Simulation summary

According to r2SCAN with spin–orbit coupling, free holes in Cd(CH₄N₂S)₂(SCN)₂·2H₂O (P-1) (remark: The holes are so heavy that they may hop rather than move in bands, which the calculation assumes) has a highest power factor over relaxation time (300 K) of 4.7 ×10¹⁰ W/(m K² s), a highest power factor over relaxation time (600 K) of 3.7 ×10¹⁰ W/(m K² s) and a highest power factor over relaxation time (900 K) of 3.2 ×10¹⁰ W/(m K² s). At the r2SCAN+rVV10 with HSE06 band edges level, YInO₃(11-20) with a ZrS₂(0001) overlayer shows a valence offset (film less substrate) of -0.112 eV and a conduction offset (film less substrate) of -2.02 eV. According to r2SCAN with HSE06 band edges, substitutional fluorine on the oxygen site in Y₃TaO₇ (C222₁) (8c lattice site at (0.18, 0.37, 0.54) in reduced coordinates) has an emission width at 300 K (hole capture at charge 0) of 0.70 eV. At the PBEsol0 level, ScYN₂ (P-3m1) shows a calculated smallest direct gap of 2.237 eV. At the DFT (r2SCAN) level, Cr₅Rh₆As (Immm) shows an elastic constant (C11) of 275 GPa, an elastic constant (C12) of 168 GPa, an elastic constant (C13) of 124 GPa, an elastic constant (C22) of 287 GPa, an elastic constant (C23) of 161 GPa and an elastic constant (C33) of 290 GPa. At the DFT (r2SCAN) level, ordered SnSe₁.₅S₀.₅ (Fmm2) (with the lattice vectors of Pb₂Se₃S) shows a lowest optical phonon at the zone centre (negative if imaginary) of -91.65 cm⁻¹. At the hybrid DFT (HSE06) level, Br on Se's site in delta-GaSe (P63mc) (site 2a at 0 0 0.36) shows a transition level above valence band (+1/0) of 1.30 eV, a transition level below conduction band (+1/0) of 0.56 eV, a transition level above valence band (0/-1) of 1.39 eV and a transition level below conduction band (0/-1) of 0.47 eV. At the DFT (r2SCAN) level, HfAgZn₄ (P4/mmm) shows an elastic constant (C11) of 143 GPa, an elastic constant (C12) of 97.4 GPa, an elastic constant (C13) of 89.9 GPa, an elastic constant (C33) of 138 GPa, an elastic constant (C44) of 78.1 GPa and an elastic constant (C66) of 70.9 GPa. At the DFT (r2SCAN) level, Hf₂GaN (R3m) shows a reflectance (450 nm) of 50 %, a reflectance (550 nm) of 49 %, a reflectance (633 nm) of 50 % and a reflectance (650 nm) of 51 %. According to r2SCAN+rVV10, TlCuZrTeS₂ (Cmcm) has a mean Bader basin volume (Tl) of 30.8 Å³, a mean Bader basin volume (Cu) of 13.3 Å³, a mean Bader basin volume (Zr) of 13.3 Å³, a mean Bader basin volume (Te) of 34.7 Å³ and a mean Bader basin volume (S) of 28.5 Å³. According to DFT (PBEsol), Sb₃Se₂ (R-3m) has a density of states within about 0.2 eV of the Fermi level of 0.608 states/eV per atom. According to hybrid DFT (HSE06), substitutional holmium on the mercury site in ordered Hg₀.₇₅Cd₀.₂₅S (I-42m) (4d site at (0, 0.5, 0.25)) (remark: 4f levels left out) has a transition level above valence band (+1/0) of 0.82 eV and a transition level below conduction band (+1/0) of 0.00 eV. At the DFT (r2SCAN) level, Au₄SnBi (F-43m) shows an elastic constant (C11) of 121 GPa, an elastic constant (C12) of 96.9 GPa and an elastic constant (C44) of 17.7 GPa. According to DFT (r2SCAN), ordered Mg₀.₅Cd₀.₅S (R-3m) (temperature: 300 K) has a lattice thermal conductivity of 2.8 W/(m K), an isotopically pure lattice thermal conductivity of 2.8 W/(m K), a lattice thermal conductivity in 100 nm grains of 2.2 W/(m K), a lattice thermal diffusivity of 1.4 mm²/s, an isochoric heat capacity of 2.03 MJ/(m³ K) and a heat capacity weighted anharmonic linewidth percent of frequency of 4.8. At the r2SCAN shifted to the HSE06 gap level, calcium metatantalate (P4₂/mnm) shows a refractive index at long wavelengths of 2.09, an electronic permittivity of 4.37, a refractive index at 589 nm of 2.14, a birefringence at long wavelengths of 0.031, a birefringence at 589 nm of 0.025 and a Abbe number of 28. According to DFT (r2SCAN), Sr₂Pt₄Ge₃As (P-4m2) has an interband ε2 (3 eV) of 6.7 and an interband ε2 (5 eV) of 6.6. At the DFT (r2SCAN) level, Ti3Rh2In3 (P-62m) shows a plasma energy (a) of 1.7 eV and a plasma energy (c) of 3.6 eV. At the DFT (r2SCAN) level, NiPtCuZn (F-43m) shows an interband ε2 (3 eV) of 9.9 and an interband ε2 (5 eV) of 5.9. At the DFT (r2SCAN) level, Co₅Ni₂Pt (Pmmn) shows a site moments (Ni) of 0.79 μB and a site moments (Pt) of 0.40 μB. At the TM level, KInAs (C2/m) (with the lattice vectors of RbInAs) shows a hole mass (harmonic mean over directions) of 0.676 m_e. At the r2SCAN and r2SCAN+rVV10 level, C₅H₉LuN₂O₈ (C222₁) shows a static permittivity of 6.0. At the hybrid DFT (HSE06) level, Cd substituting for Sc in Na3ScF6 (P21/c) (1 in 4) shows a calculated widest gap near the Fermi level of 6.956 eV, a calculated gap between filled and empty levels of 0.567 eV, a net spin moment of the cell of 1 μB and a largest spin moment on one atom of 0.250 μB. At the DFT (r2SCAN) level, CaMg₆Zn₆ (Immm) shows an elastic constant (C11) of 102 GPa, an elastic constant (C12) of 35.4 GPa, an elastic constant (C13) of 31.2 GPa, an elastic constant (C22) of 109 GPa, an elastic constant (C23) of 19.5 GPa and an elastic constant (C33) of 114 GPa. At the r2SCAN+rVV10 shifted to the HSE06 gap level, C₆H₃ClN₂O₄ (P2₁2₁2₁) shows an onset of direct absorption at 1 per μm of 3.54 eV, a calculated onset above band gap of 0.23 eV, an onset of direct absorption at 10 per μm of 3.75 eV, a direct absorption at 589 nm of 0.00 per μm and an efficiency of an ideal solar cell 0.5 μm thick by direct absorption of 1.1 %.